First-principles data

* SrPd2P2 (Fmmm): PET-OMAD-S (machine-learned potential) mean linear thermal expansivity at 300 K 14.82 10⁻⁶/K, heat-capacity-weighted average of the mode Grüneisen parameters at 300 K 2.219, isobaric heat capacity at 300 K 119.80 J/(mol K), third-law entropy at 298.15 K 166.90 J/(mol K)